| Crystal | Space group | Functional | Result |
|---|---|---|---|
| Na2SrMnBr8 | P2/m | r2SCAN+U+rVV10 | shortest Mn–Br bond length 2.46 Å; shortest Na–Br bond length 2.89 Å; shortest Sr–Br bond length 3.03 Å |
| Ba2CuWO6 | I4/mmm | r2SCAN meta-GGA | shortest W–O bond length 1.91 Å; shortest Cu–O bond length 1.99 Å; shortest Ba–O bond length 2.78 Å |
| Al₃GaCu₄Y₂ | P4̄m2, no. 115 | r2SCAN meta-GGA | shortest Cu–Al bond length 2.39 Å; shortest Cu–Ga bond length 2.46 Å; shortest Y–Cu bond length 3.14 Å |
| NbHfAs | Pnma, no. 62 | r2SCAN meta-GGA | shortest Nb–As bond length 2.61 Å; shortest Hf–As bond length 2.76 Å |